## a-GeO$_{2}$, C atom occupying a Ge site, site average, E$_{F}$ − E$_{V}$ = 0, elemental references: C (graphite), Ge
DFT (r2SCAN) results
remark: the same calculation in HSE06 failed its lab check; a learned potential made the glass
defect formation enthalpy in charge state +1: 1.82 eV
defect formation enthalpy in charge state 0: 2.08 eV
defect formation enthalpy in charge state -1: 6.62 eV
defect formation enthalpy in charge state -2: 9.98 eV